Simulation summary

| formula | symmetry | system | method | one-dimensional root-mean-square displacement of germanium at 0 K (HSE06) [angstrom] | one-dimensional root-mean-square displacement of germanium at 298 K (HSE06) [angstrom] |
|---|---|---|---|---|---|
| Sr<sub>2</sub>Ge (distrontium germanide) | Fm-3m | element: Ge | harmonic phonons in HSE06 (as a correction to r2SCAN's) | 0.0474 | 0.1082 |